Simulation summary

Calculations on a S vacancy defect in Li₂CdSiS₄ [No. 31] (site 4b at 0.22 0.83 0.88, in the growth that favours it most) with r²SCAN with HSE06 band edges (remark: further charges may be stable) yield a formation energy at the VBM for charge state +2 of -1.53 eV, a formation energy at the VBM for charge state +1 of 0.09 eV, a formation energy at the VBM for charge state 0 of 1.76 eV, a formation energy at the VBM for charge state -1 of 5.24 eV and a formation energy at the VBM for charge state -2 of 9.15 eV.

With r²SCAN with HSE06 band edges, we obtain for Pm on K's site in α-KHF2 [I4/mcm] (in the growth that favours it most) a formation energy at the VBM for charge state +2 of -7.93 eV, a formation energy at the VBM for charge state +1 of 0.09 eV, a formation energy at the VBM for charge state 0 of 6.65 eV and a formation energy at the VBM for charge state -1 of 16.00 eV.

Calculations on an O interstitial in CaZn₃O₄ [No. 8] (in the growth that favours it most) with r²SCAN with HSE06 band edges (remark: further charges may be stable) yield a formation energy at the VBM for charge state 0 of 1.72 eV, a formation energy at the VBM for charge state -1 of 4.12 eV and a formation energy at the VBM for charge state -2 of 6.41 eV.

Calculations on O-site F in Pr₂(HPO₃)₃·H₂O [No. 14] (site 4e at 0.34 0.12 0.8, in equilibrium with the phases into which the crystal would decompose) with r²SCAN with HSE06 band edges yield a formation energy at the VBM for charge state +1 of -3.10 eV and a formation energy at the VBM for charge state -1 of 4.87 eV.

With r²SCAN with HSE06 band edges, we obtain for an interstitial H atom in LiTlNd₂Mo₄O₁₆ [No. 15] (in the growth that favours it most) a formation energy at the VBM for charge state +1 of -1.40 eV, a formation energy at the VBM for charge state 0 of 1.15 eV and a formation energy at the VBM for charge state -1 of 4.88 eV.

Calculations on Te vacancy in BaGeTeO6 [P312] (in the growth that favours it most) with r²SCAN with HSE06 band edges (remark: further charges may be stable) yield a formation energy at the VBM for charge state -3 of 19.41 eV, a formation energy at the VBM for charge state -4 of 23.89 eV, a formation energy at the VBM for charge state -5 of 29.52 eV and a formation energy at the VBM for charge state -6 of 34.85 eV.

Calculations on an O vacancy defect in ScGeSbO₆ [No. 102] (site 4c at 0.21 0.21 0.83, in the growth that favours it most) with r²SCAN with HSE06 band edges (remark: further charges may be stable) yield a formation energy at the VBM for charge state +2 of -2.21 eV, a formation energy at the VBM for charge state +1 of -0.22 eV and a formation energy at the VBM for charge state 0 of 1.82 eV.

With r²SCAN with HSE06 band edges, we obtain for Sr-site La in strontium hafnate (SrHfO₃) [No. 62] (in the growth that favours it most) (remark: further charges may be stable) a formation energy at the VBM for charge state +1 of -4.70 eV.

With r²SCAN+rVV10 with HSE06 band edges, we obtain for a Te antisite on the Sb site in antimony tritelluride (Sb₂Te₃) [No. 12] (site 4i at 0.24 0 0.68, in the growth that favours it most) a formation energy at the VBM for charge state +1 of 0.20 eV and a formation energy at the VBM for charge state -1 of 0.94 eV.

Calculations on Se on S's site in MgZnSeS [R3m] (in the growth that favours it most) with r²SCAN with HSE06 band edges yield a formation energy at the VBM for charge state 0 of -0.07 eV.

Calculations on an O vacancy defect in Al₂Ge₂O₇ [No. 15] (site 4e at 0 0.67 0.25, in the growth that favours it most) with r²SCAN with HSE06 band edges yield a formation energy at the VBM for charge state +2 of -3.87 eV, a formation energy at the VBM for charge state 0 of 0.62 eV, a formation energy at the VBM for charge state -1 of 5.71 eV and a formation energy at the VBM for charge state -2 of 11.50 eV.

Calculations on an O interstitial in LaY₃O₆ [No. 5] (in the growth that favours it most) with r²SCAN with HSE06 band edges (remark: further charges may be stable) yield a formation energy at the VBM for charge state 0 of 1.82 eV, a formation energy at the VBM for charge state -1 of 3.72 eV and a formation energy at the VBM for charge state -2 of 5.27 eV.

Calculations on vanadium-site W in AgVO₃·H₂O [No. 62] (in the growth that favours it most) with r²SCAN+rVV10 with HSE06 band edges (remark: further charges may be stable) yield a formation energy at the VBM for charge state 0 of 1.54 eV.

Calculations on As-site Te in ZB gallium(III) arsenide (in the growth that favours it most) with r²SCAN with HSE06 band edges (remark: further charges may be stable) yield a formation energy at the VBM for charge state +1 of -0.20 eV and a formation energy at the VBM for charge state 0 of 1.14 eV.

Calculations on an interstitial H atom in Mg₂CdZnS₄ [No. 121] (in the growth that favours it most) with r²SCAN with HSE06 band edges yield a formation energy at the VBM for charge state +1 of -0.13 eV and a formation energy at the VBM for charge state -1 of 4.49 eV.

Calculations on N on B's site in BN [F-43m] (in the growth that favours it most) with r²SCAN with HSE06 band edges yield a formation energy at the VBM for charge state +2 of 4.62 eV, a formation energy at the VBM for charge state +1 of 6.15 eV, a formation energy at the VBM for charge state 0 of 9.21 eV, a formation energy at the VBM for charge state -1 of 13.89 eV and a formation energy at the VBM for charge state -2 of 19.42 eV.

With r²SCAN with HSE06 band edges, we obtain for Sb-site Ge in silver hexafluoroantimonate(V) (AgSbF₆) [No. 206] (in the growth that favours it most) (remark: further charges may be stable) a formation energy at the VBM for charge state -1 of 1.66 eV.

With r²SCAN+rVV10 with HSE06 band edges, we obtain for Mg vacancy in MgBeSn2As4 [I-4] (in the growth that favours it most) a formation energy at the VBM for charge state -2 of 3.02 eV.

With r²SCAN with HSE06 band edges, we obtain for a S antisite on the Zn site in Zn₃Se₂S [No. 9] (site 4a at 0.02 0.42 0.01, in the growth that favours it most) a formation energy at the VBM for charge state +2 of 1.99 eV, a formation energy at the VBM for charge state +1 of 2.08 eV, a formation energy at the VBM for charge state 0 of 2.61 eV, a formation energy at the VBM for charge state -1 of 4.21 eV and a formation energy at the VBM for charge state -2 of 6.05 eV.

With r²SCAN+rVV10 with HSE06 band edges, we obtain for S-site O in TlSbP₂S₆ [No. 4] (site 2a at 0.33 0.42 0.0, in the growth that favours it most) (remark: further charges may be stable) a formation energy at the VBM for charge state +1 of 0.30 eV and a formation energy at the VBM for charge state 0 of 0.43 eV.

With r²SCAN with HSE06 band edges, we obtain for a S interstitial in BiGaIr₂S₆ [No. 11] (in the growth that favours it most) (remark: further charges may be stable) a formation energy at the VBM for charge state 0 of 1.38 eV and a formation energy at the VBM for charge state -2 of 4.21 eV.

Calculations on Li on Sr's site in SrIn2O4 [Pnma] (in the growth that favours it most) with r²SCAN with HSE06 band edges yield a formation energy at the VBM for charge state +1 of 0.73 eV and a formation energy at the VBM for charge state -1 of 2.64 eV.

With r²SCAN with HSE06 band edges, we obtain for an O interstitial in barium magnesium carbonate (BaMg(CO₃)₂) [No. 167] (in the growth that favours it most) (remark: further charges may be stable) a formation energy at the VBM for charge state 0 of 2.91 eV, a formation energy at the VBM for charge state -1 of 5.43 eV and a formation energy at the VBM for charge state -2 of 8.04 eV.

Calculations on a Zr antisite on the Si site in ZrSi₂O₆ [No. 15] (in the growth that favours it most) with r²SCAN with HSE06 band edges yield a formation energy at the VBM for charge state +1 of 0.83 eV, a formation energy at the VBM for charge state 0 of 2.03 eV, a formation energy at the VBM for charge state -1 of 8.20 eV and a formation energy at the VBM for charge state -2 of 14.99 eV.

Calculations on Se-site F in DyPSe₃S [No. 2] (site 2i at 0.07 0.04 0.73, in the growth that favours it most) with r²SCAN+rVV10 with HSE06 band edges yield a formation energy at the VBM for charge state +1 of 0.58 eV, a formation energy at the VBM for charge state 0 of 1.38 eV and a formation energy at the VBM for charge state -1 of 2.56 eV.

Calculations on S-site N in Cu₂HgSiSe₃S [No. 8] (in the growth that favours it most) with r²SCAN with HSE06 band edges yield a formation energy at the VBM for charge state 0 of 3.29 eV and a formation energy at the VBM for charge state -1 of 3.34 eV.

Calculations on O-site F in HfZr₃O₈ [No. 1] (site 1a at 0.34 0.36 0.4, in the growth that favours it most) with r²SCAN with HSE06 band edges yield a formation energy at the VBM for charge state +1 of -4.29 eV, a formation energy at the VBM for charge state 0 of 0.64 eV and a formation energy at the VBM for charge state -1 of 5.87 eV.

With r²SCAN with HSE06 band edges, we obtain for an interstitial H atom in LT-TiPtGe (in the growth that favours it most) a formation energy at the VBM for charge state +1 of 1.08 eV, a formation energy at the VBM for charge state 0 of 2.44 eV and a formation energy at the VBM for charge state -1 of 3.03 eV.

With r²SCAN with HSE06 band edges, we obtain for Y-site Zr in YSc₅N₆ [No. 12] (in the growth that favours it most) (remark: further charges may be stable; Its formation energy is below zero at every Fermi level, so either the crystal takes up this defect in bulk, or a competing phase that would limit it isn't listed) a formation energy at the VBM for charge state +1 of -1.65 eV and a formation energy at the VBM for charge state 0 of -0.69 eV.

Calculations on a Pt vacancy defect in yttrium platinum antimonide (YPtSb) [No. 216] (in the growth that favours it most) with r²SCAN with HSE06 band edges yield a formation energy at the VBM for charge state 0 of 0.46 eV.

With r²SCAN+rVV10 with HSE06 band edges, we obtain for a Se interstitial in Ra₂SrSe₃ [No. 164] (in the growth that favours it most) (remark: further charges may be stable) a formation energy at the VBM for charge state +2 of 0.30 eV, a formation energy at the VBM for charge state +1 of 0.90 eV, a formation energy at the VBM for charge state 0 of 1.40 eV, a formation energy at the VBM for charge state -1 of 4.17 eV and a formation energy at the VBM for charge state -2 of 6.60 eV.

Calculations on a S antisite on the Se site in Cd₄SeS₃ [No. 160] (in the growth that favours it most) with r²SCAN+rVV10 with HSE06 band edges yield a formation energy at the VBM for charge state +1 of 0.37 eV and a formation energy at the VBM for charge state 0 of -0.07 eV.